Simulation summary

formula; space group; system; method; clean-limit coherence length (r2SCAN, with any SOC correction) [nm]; λ⟨ω²⟩ (r2SCAN, with any SOC correction) [meV²]
rhombohedral Li4C4Bi; R-3m, #166; spin-orbit: if heavy; Eliashberg theory (on r2SCAN's linear response, with PBEsol's spin-orbit correction); 774; 5236